DFT results

r2SCAN+D3(BJ)-ATM predicts that ordered RhAsTe0.75S0.25 in #8 has a volume of 20 Å³/atom.